{"formula": "cubic RePb₂NaO₆", "sg": "Fm3̄m, no. 225", "xc": "PBEsol", "cell volume V (Z = 4) [Å³]": 535.5}
{"formula": "triclinic Ti₂P₄TeSe₁₁", "sg": "P1, no. 1", "xc": "r²SCANh", "cell volume V (18 atoms) [Å³]": 548.6, "volume per atom [Å³]": 30.48}
{"formula": "orthorhombic IrRu₅MoW", "sg": "Amm2, no. 38", "xc": "LDA", "cell volume V (Z = 2) [Å³]": 219.3, "volume per atom [Å³]": 13.70}
{"formula": "rhombohedral Ni₂CuSn₃", "sg": "R3̄c, no. 167", "xc": "r2SCAN", "cell volume V (hexagonal axes, 36 atoms) [Å³]": 627.9}
{"formula": "tetragonal Cu₂BaO₂", "sg": "I4₁/amd, no. 141", "xc": "r2SCAN", "cell volume V (Z = 4) [Å³]": 329.8}
{"formula": "rhombohedral Re₃TaSc₂", "sg": "R3̄m, no. 166", "xc": "r2SCAN", "cell volume V (hexagonal axes) [Å³]": 321.7, "number of atoms in the cell": 18}
{"formula": "orthorhombic SnAg₂BaS₄", "sg": "I222, no. 23", "xc": "r²SCAN+rVV10", "cell volume V (16 atoms) [Å³]": 395.5}
{"formula": "anti-Ruddlesden–Popper Bi₂Ca₄O", "xc": "PET-MAD-S 1.6 (machine-learned potential)", "cell volume V [Å³]": 368.6, "number of atoms in the cell": 14, "volume per atom [Å³]": 26.33}
{"formula": "AgO2", "sg": "Immm", "xc": "CHGNet 0.3.0 (machine-learned potential)", "cell volume V [Å³]": 173.1, "number of formula units Z": 4, "volume per atom [Å³]": 14.42}
{"formula": "rhombohedral Al₅Ni₈Mn₇", "sg": "R3m, no. 160", "xc": "r2SCAN", "cell volume V (hexagonal axes) [Å³]": 739.2, "number of formula units Z": 3}
{"formula": "trigonal ZnCdMg₄O₆", "sg": "P3̄m1, no. 164", "xc": "SevenNet-0+D3(BJ) (machine-learned potential)", "cell volume V [Å³]": 121.0, "number of atoms in the cell": 12}
{"formula": "tetragonal SrSnO3", "sg": "I4/mcm", "xc": "MACE-MPA-0 (machine-learned potential)", "cell volume V [Å³]": 274.3, "number of formula units Z": 4}
{"formula": "orthorhombic GeH₂Cl₂", "sg": "Cmc2₁, no. 36", "xc": "rev-vdW-DF2", "cell volume V [Å³]": 434.8, "number of formula units Z": 4}
{"formula": "monoclinic FeCu₂Li₃O₆", "sg": "C2/m, no. 12", "xc": "r²SCAN+U", "cell volume V (Z = 2) [Å³]": 210.2}
{"formula": "L12 PtFe₃", "xc": "MEAM (force field)", "cell volume V (Z = 1) [Å³]": 50.44, "volume per atom [Å³]": 12.61}
{"formula": "trigonal scandium monoselenide (ScSe)", "sg": "P3̄m1, no. 164", "xc": "PBE+D3(BJ)", "cell volume V (12 atoms) [Å³]": 260.5}